Calculated properties

BrK3O (#12); DFT-r2SCAN; unit-cell volume: 599.2 Å³; number of formula units Z: 4
NbSb3O7 (P-1); r2SCANh; conventional cell volume: 329.3 Å³; number of atoms in the cell: 22
Ba2MgS5Th (#36); r2SCAN+rVV10; cell volume: 965.5 Å³; number of atoms in the cell: 36
Ca3Cl3P perovskite; DFT-r2SCAN; volume of the unit cell: 183.4 Å³; number of formula units Z: 1; volume per atom: 26.20 Å³
PdSe2 (#194); r2SCAN+rVV10; cell volume: 125.8 Å³; number of formula units Z: 2
Pb3Se2Te2Zn (#166); DFT-r2SCAN; unit cell volume (hexagonal axes, 24 atoms): 697.2 Å³
HfTaMoSe6 (C2); r2SCAN+rVV10; cell volume V (Z = 12): 2501 Å³; volume per atom: 23.16 Å³
ordered Na0.75Li0.25Cl0.75Br0.25 (#123); MACE-MPA-0+D3(BJ) (machine-learned potential); volume of the unit cell (8 atoms): 171.6 Å³